Simulation summary

| Compound | Space group | Method | Remark | Result | observed |
|---|---|---|---|---|---|
| AgCl6PbU | P-3 | r2SCAN+rVV10 | - | largest atomic moment 2.74 μB; magnetisation 0.00 T; lead of parallel spins over the best other order -42 meV per magnetic atom | - |
| CuO3Sr2 | Immm | r2SCAN | - | largest atomic moment 0.46 μB; magnetisation 0.00 T; lead of parallel spins over the best other order -75 meV per magnetic atom | ordered moment 0.06 μB (for Cu) |
| MnAl2O4 spinel | Fd-3m | r2SCAN | - | largest atomic moment 3.95 μB; magnetisation 0.00 T; lead of parallel spins over the best other order -40 meV per magnetic atom | ordered moment 3.58 μB (spinel, for Mn, 4.2 K, tetrahedral site, inversion 0.042, not corrected for inversion, neutron diffraction) |
| Mn4N2ZnZr2 | I4mm | r2SCAN+rVV10 | - | largest atomic moment 3.65 μB; magnetisation 0.00 T; size of the spin polarisation at Fermi level 0.0 % | - |
| LiMn2O8Ti3 | R-3m | r2SCAN | the magnetic order is undecided | largest atomic moment 3.90 μB; magnetisation 0.69 T; size of the spin polarisation at Fermi level 100 %; lead of parallel spins over the best other order 0.0 meV per magnetic atom | - |
| Cl3Ti | R-3c | rev-vdW-DF2 | - | largest atomic moment 0.82 μB; magnetisation 0.13 T; size of the spin polarisation at Fermi level 100 %; lead of parallel spins over the best other order 36 meV per magnetic atom | - |
| B2Mn2Th | I4/mmm | r2SCAN | - | largest atomic moment 2.08 μB; magnetisation 0.66 T; size of the spin polarisation at Fermi level 50 %; lead of parallel spins over the best other order 6 meV per magnetic atom | - |
| LiNbO3-type LiO3Re | - | r2SCAN | - | largest atomic moment 0.65 μB; magnetisation 0.00 T; size of the spin polarisation at Fermi level 0.0 %; lead of parallel spins over the best other order -38 meV per magnetic atom | - |
| As2CaFe2Hg | P4mm | r2SCAN | - | largest atomic moment 2.83 μB; magnetisation 0.00 T; size of the spin polarisation at Fermi level 0.0 %; lead of parallel spins over the best other order -104 meV per magnetic atom | - |
| La2NiPtO6 | P21/c | PBE | - | largest atomic moment 1.44 μB; magnetisation 0.18 T; lead of parallel spins over the best other order 1 meV per magnetic atom | - |
| CoSSe | P2_13 | PBE | - | largest atomic moment 0.84 μB; magnetisation 0.24 T; size of the spin polarisation at Fermi level 38 %; lead of parallel spins over the best other order 24 meV per magnetic atom | - |
| Cl4GdRb | P2/c | r2SCAN+rVV10 | the magnetic order is undecided | largest atomic moment 6.93 μB; magnetisation 0.00 T; lead of parallel spins over the best other order 0.0 meV per magnetic atom | - |